DFT results

Al2Cd2Se3Te2 (space group P-3m1), -3% (0001) biaxial strain by r²SCAN+D3(BJ) → E(ε) − E(0) 17.11 meV atom⁻¹, average in-plane stress (σ_xx + σ_yy)/2 (tensile > 0) -3.400 GPa
P6/mmm TaB2(10-12) on C2/m In2Si2O7(010) by r²SCAN+rVV10 → shortest nearest-neighbor distance across the interface 1.94 Å, interface dipole (ID) 0.256 eV